First-principles data

r²SCAN gives LiHgPO4 (space group P-421m) a calculated hydrostatic deformation potential of the gap (dE_g/dlnV) of -1.67 eV and a calculated V(∂E_g^dir/∂V) of -3.54 eV.
r²SCAN predicts that brannerite-type ZnV2O6 has a calculated hydrostatic deformation potential of the gap (dE_g/dlnV) of 3.29 eV and a calculated V(∂E_g^dir/∂V) of 3.01 eV.